HSE06 predicts that In3NAs2 [P3m1] (+2% biaxial strain in the (10-10) plane) has a density of states within about 0.2 eV of the Fermi level of 0.084 states/eV per atom, an energy relative to the unstrained cell of 6.869 meV/atom and a mean in-plane stress, positive in tension of 2.266 GPa.

LDA predicts that BiAsSe [C2/m, #12] (at 0.5 gigapascals) has a lowest optical phonon at the zone centre (negative if imaginary) of -43.78 cm⁻¹.

r2SCAN + spin-orbit coupling predicts that Te2Se [P63mc] (remark: The undoped crystal's own electrons and holes change the coefficient by 10 μV/K or more up to 10¹⁹ per cm³ at 600 K and up to 10²⁰ at 900 K, and the second set's often at heavier doping and lower temperature too. Those values, of which some even have their sign reversed, hang on the gap, and on giving electrons and holes the same relaxation time. r2SCAN usually makes a gap too narrow. HSE06 gives these bands a gap of 0.41 eV) has a undoped conductivity over relaxation time (300 K) of 0.0061 ×10¹⁸ per Ω m s, a undoped conductivity over relaxation time (600 K) of 0.37 ×10¹⁸ per Ω m s and a undoped conductivity over relaxation time (900 K) of 1.9 ×10¹⁸ per Ω m s.

r2SCAN gives SrSc4Ag5 [P4/mmm] a plasma frequency of 4.06 eV, a rms Fermi velocity of 4.44 ×10⁵ m/s, a resistivity times mean free path of 14.0 ×10⁻¹⁶ Ω m², a lowest plasma frequency of 2.61 eV, a highest plasma frequency of 4.62 eV and a resistivity times mean free path along best axis of 11.1 ×10⁻¹⁶ Ω m².

r2SCAN gives strontium lanthanum gallate (SrLaGaO<sub>4</sub>) [Cmcm, #63] a formation energy of -3.0 eV per atom.

r2SCAN predicts that SrScTiPt<sub>2</sub> [I-4m2, #119] has a bulk modulus of 95 GPa.

r2SCAN predicts that Nb<sub>5</sub>W<sub>4</sub>Mn [P4/mmm, #123] has a theoretical band gap with spin-orbit coupling of 0.00 eV.

the study of a defect (r2SCAN, against HSE06's band edges) gives Bi on Ti's site in orthorhombic CaTiO3 [Pnma] a defect's formation energy in mid-gap, under the growth that favours it of 1.00 eV and a defect's formation energy in mid-gap on its cheapest site, under the growth that favours it of 1.00 eV.

r2SCAN+U gives InPuSn2Cl8 [P-1] a volume of 32 Å³ per atom.

G0W0@HSE06 with spin-orbit coupling predicts that Na2TlBi [Pmmn] has an inversion energy by G0W0 (negative if inverted) of 1.18 eV and a margin of the class by G0W0 of 1.18 eV.

r2SCAN predicts that Pt<sub>5</sub>Ag<sub>3</sub> [Amm2, #38] has a colour CIELAB (L*) of 85, a colour CIELAB (a*) of 0.00, a colour CIELAB (b*) of 5 and a colour CIELAB (C*) of 5.

r2SCAN+rVV10 gives Cmcm CsCuO(010) on P63/mmc WSe2(0001), fit 2 a work of separation of 0.263 J/m², a shortest distance across of 3.81 Å and an interface dipole of -2.07 eV.